{"formula": "TlFeBr3", "sg": "Pnma", "xc": "r²SCAN+U+rVV10", "√⟨u_a²⟩ of Tl at 298 K [Å]": 0.183, "RMS atomic displacement (Tl, b axis, 298 K) [Å]": 0.156, "√⟨u_c²⟩ of Tl at 298 K [Å]": 0.162, "√⟨u_a²⟩ of Fe at 298 K [Å]": 0.132, "RMS atomic displacement (Fe, b axis, 298 K) [Å]": 0.116, "√⟨u_c²⟩ of Fe at 298 K [Å]": 0.129}
{"formula": "La3BeVS7", "sg": "P63", "xc": "r2SCAN", "√⟨u_c²⟩ of La at 298 K [Å]": 0.107, "La RMS displacement ⊥ c at 298 K [Å]": 0.092, "√⟨u_c²⟩ of Be at 298 K [Å]": 0.092, "Be RMS displacement ⊥ c at 298 K [Å]": 0.107, "√⟨u_c²⟩ of V at 298 K [Å]": 0.081, "V RMS displacement ⊥ c at 298 K [Å]": 0.086}